DFT results

Compound	Symmetry	Method	States at the Fermi level [per eV per atom]
La4Sn2Bi	No. 122	DFT (r2SCAN)	0.81
Fe2Co3	No. 12	DFT (r2SCAN)	0.58
BaAu10Sb	Pmmm	DFT (r2SCAN)	0.34
Ni15Cu4Zn	No. 123	DFT (r2SCAN)	0.80
ZrCo6Ga6	No. 71	DFT (r2SCAN)	0.25
SrY3Fe4O12	Pm	r2SCAN+U	0.14
Au8SnSb6	No. 2	DFT (r2SCAN)	0.31
LaPtAgAl2	P4/nmm	DFT (r2SCAN)	0.61